r²SCAN run on NaCdF3 [R3c] finished: magnetic moment = 0.00 μB/formula unit
PBE+U run on Ca3FeGe2O8 [C2/c] (remark: another spin order may be lower) finished: magnetic moment = 4.00 μB/formula unit
HSEsol run on rock salt barium polonide finished: magnetic moment = 0.00 μB/formula unit
r²SCAN run on BeGeN2 [Pna2_1] finished: magnetic moment = 0.00 μB/formula unit
r²SCAN run on Ba3Ca5Mg2NiPt [Imm2] (remark: the magnetic order is undecided) finished: magnetic moment = 0.49 μB/formula unit
MS0 run on Rh3Co2Ru2Ti [Pmm2] (remark: another spin order may be lower) finished: magnetic moment = 3.77 μB/formula unit
SOGGA11 run on intermetallic Co5NiSn6 [Cmmm] (remark: another spin order may be lower) finished: magnetic moment = 2.09 μB/formula unit
r²SCAN run on layered double perovskite BaSmCo2O6 (remark: 4f moments left out) finished: magnetic moment = 4.39 μB/formula unit
r2SCAN+rVV10 run on cesium sodium scandium iodide (Cs2NaScI6) [Fm-3m] finished: magnetic moment = 0.00 μB/formula unit
r²SCAN run on Na5TaSi2O9 [P4mm] finished: magnetic moment = 0.00 μB/formula unit
r²SCAN run on Rh3TeS [P4mm] finished: magnetic moment = 0.00 μB/formula unit
optB86b-vdW run on MgSeI6 [P312] finished: magnetic moment = 0.00 μB/formula unit